Tl₂GdP₂S₇ in C2/m, No. 12 | r²SCAN+rVV10 | net magnetic moment: 7.00 μB per formula unit